First-principles data

## (101) Rb2OsO4 surface in #121, 10.2 Å slab
MS1 results
theoretical band gap: 1.33 eV

## Sr2ZnSbAs in #36
r²SCAN+rVV10 results
theoretical band gap: 0.42 eV